Simulation summary

Formula  Space group  Method  Remark  Strongest infrared line in HSE06 [cm⁻¹]
AgTaWO$_6$  R3, no. 146  HSE06  with a line 90% as strong at 201 cm⁻¹  580